{"formula": "BaSnAs2O8", "sg": "C2/m, #12", "xc": "r2SCAN", "b-axis hole effective mass [m₀]": 1.7, "hole mass mh at 10 degrees from [10−1] [m₀]": 2.2, "hole mass mh at 8 degrees from [101] [m₀]": 13}
{"formula": "Al2Cu2Te3S", "sg": "C2, #5", "xc": "r2SCAN+rVV10", "hole eff. mass (20° from ab-plane normal) [m₀]": 0.24, "b-axis hole effective mass [m₀]": 0.66, "hole effective mass at 20° from the a axis [m₀]": 2.5}
{"formula": "AgCs4IBr2", "sg": "P2/m, #10", "xc": "r2SCAN+rVV10", "b-axis hole effective mass [m₀]": 1.3, "hole mass mh at 12 degrees from [10−1] [m₀]": 15}
{"formula": "CuSrAs", "sg": "I41md, #109", "xc": "r2SCAN", "effective hole mass parallel to the ab plane [m₀]": 0.58, "hole effective mass along the c axis [m₀]": 0.35}
{"formula": "Ag2Bi2S3Cl2", "sg": "P-1", "xc": "r2SCAN", "hole effective mass at 7° from the a axis [m₀]": 1.1, "hole effective mass at 8° from the c axis [m₀]": 2.1, "effective mass of holes normal to the (010) plane [m₀]": 36}
{"formula": "GaYTl2Br6", "sg": "R3, #146", "xc": "r2SCAN+rVV10", "effective hole mass parallel to the ab plane [m₀]": 0.84, "hole effective mass along the c axis [m₀]": 3.6}
{"formula": "VCaF6", "sg": "P-1, #2", "xc": "r2SCAN+U", "hole effective mass at 31° from the c axis [m₀]": 11, "hole mass 40° off the bc-plane normal [m₀]": 32, "hole effective mass mh* at 36° from [010] [m₀]": 46}
{"formula": "RaAgF4", "sg": "I4/mcm", "xc": "r2SCAN", "effective hole mass parallel to the ab plane [m₀]": 11}
{"formula": "C12H12Ag2CoN8", "sg": "P-421c", "xc": "r2SCAN+rVV10", "hole effective mass along the c axis [m₀]": 32}
{"formula": "Ag5Zn2F12", "sg": "C2/m", "xc": "r2SCAN", "hole effective mass perpendicular to that direction [m₀]": 29}
{"formula": "C8H16N2O3", "sg": "P-1, #2", "xc": "r2SCAN+rVV10", "hole mass mh at 2 degrees from [1−1−1] [m₀]": 4.1, "hole mass mh at 16 degrees from [11−1] [m₀]": 25}
{"formula": "FeNi2GeO6", "sg": "P1, #1", "xc": "r2SCAN+U", "hole mass 2° off the (010) normal [m₀]": 2.4, "hole effective mass at 19° from the c axis [m₀]": 7.0, "hole effective mass at 19° from the a axis [m₀]": 15}
{"formula": "CsK2(O2)3", "sg": "P6/mmm", "xc": "r2SCAN", "effective hole mass parallel to the ab plane [m₀]": 6.6, "hole effective mass along the c axis [m₀]": 6.7}
{"formula": "FrZnCrF6", "sg": "Imma", "xc": "r2SCAN+U", "hole effective mass along the c axis [m₀]": 12, "hole effective mass along a [m₀]": 19, "b-axis hole effective mass [m₀]": 24}